Simulation summary

crystal & space group & method & volume of the unit cell (Z = 1) [Å³] & volume per atom [Å³] \\
\hline
NaFeBr$_4$ & P4/mmm & GGA-PBEsol & 199.4 & 33.24 \\